Computed values

KAg(SO4)2 (space group P-1)
functional: r2SCAN shifted to the HSE06 gap
refractive index at 589 nm (at 50° from c): 1.64
refractive index at 589 nm (at 35° from a): 3.15
refractive index at 589 nm (at 43° from b): 3.92

Sr2Mn(BO3)2 (space group C2/m)
functional: r2SCAN+U
electron mass (at 6° from the normal to the ab plane): 0.41 m_e
electron mass (at 6° from a): 0.68 m_e
electron mass (along b): 0.87 m_e